Fe4CoSe8 (space group C2/m) by r2SCAN => net magnetic moment 0.7 μB per atom